Computed values

ordered ZnTe0.5Se0.5 [Cm, no. 8], Li on the Zn site (LiZn), site 2a at 0.75 0 0.22, in the growth that favours it most | r²SCAN+rVV10 with HSE06 band edges | formation energy with Fermi level in mid gap -0.10 eV
KSbF4 [Pmmn] | HSE06 | calculated least direct gap 5.74 eV | calculated band gap with spin-orbit coupling 5.63 eV | calculated least direct gap with spin-orbit coupling 5.70 eV
Na2CaPaF8 [I-4m2, no. 119] | HSE06 | sizes of the largest moments within atomic spheres (Pa) 0.83 μB
BaBS3 [P1] | r²SCAN+rVV10 | shear modulus 13.0 GPa | Young's modulus 34.1 GPa | Poisson ratio 0.31 | density 3.24 g/cm³ | hydrostatic bulk modulus 29.4 GPa | universal anisotropy index 2.0
Mg5Au4Sn [P4/mmm, no. 123] | r2SCAN | bulk modulus 76 GPa
NpBr3Cl [Pmma] | r²SCAN+rVV10 | mean Bader basin volume (Np) 19.6 Å³ | mean Bader basin volume (Br) 37.5 Å³ | mean Bader basin volume (Cl) 33.4 Å³
C18H10N2SSe [Pmn21, no. 31] | r²SCAN+rVV10 | electron density of states mass 5.4 m_e | effective density of conduction states at 300 K 3.1e+20 per cm³ | distance to the next conduction band 0.00 eV | hole mass 4.5 m_e | hole density of states mass 6.5 m_e | effective density of valence states at 300 K 4.1e+20 per cm³
KPrS2 [R-3m, no. 166], at 600 K | r²SCAN+rVV10 | lattice thermal conductivity within one 100 nm grain (a) 2.1 W/(m K) | lattice thermal conductivity within one 100 nm grain (b) 2.1 W/(m K) | lattice thermal conductivity within one 100 nm grain (c) 0.87 W/(m K)
RhSn2 [I4/mcm, no. 140] | PBEsol | lattice constant a 6.402 Å | lattice constant c 5.673 Å | density 9.723 g/cm³ | mean distance to the nearest neighbour 2.786 Å [measured: a = 6.41, c = 5.65 Å (CuAl2 type (C16)); RhSn2 (CoGe2 type): density = 9.39 g/cm³ (low-temperature form)]
Ti2NbCrC3 [Cm, no. 8] | TM | density of states within about 0.2 eV of the Fermi level 0.533 states/eV per atom
Y3Se2S [Immm, no. 71] | r2SCAN | field gradient Vzz (Se) -2.20 ×10²¹ V/m² | field gradient's asymmetry (Se) 0.80 | field gradient Vzz (S) 1.66 ×10²¹ V/m² | field gradient's asymmetry (S) 0.30 | quadrupole coupling size (S) 2.78 MHz | highest NQR line (S) 1.41 MHz
Tl4PuO5 [I4/m, no. 87] | r²SCAN shifted to the HSE06 gap | refractive index at long wavelengths 2.52 | electronic permittivity 6.35 | refractive index at 589 nm 2.69 | birefringence at long wavelengths 0.115 | birefringence at 589 nm 0.177 | onset of direct absorption at 1 per μm 2.02 eV